Calculated properties

The (201) surface of RbKBi2O6 [P4/mmm] was studied in r2SCAN, where its WF equals 5.6 eV. Within r2SCAN, a (221) slab of FeAl6 [Cmcm] (nonmagnetic calculation) is found to have a WF of 4.4 eV. Within HSE06+D3(BJ), an ultrathin sheet of HfZrNbS6 [P312] (number of layers: 1) is found to have a WF of 5.4 eV. The (113) surface of Sc3Ni3Ga [Cmcm] (no spin) was studied in r2SCAN, where its WF equals 4.0 eV.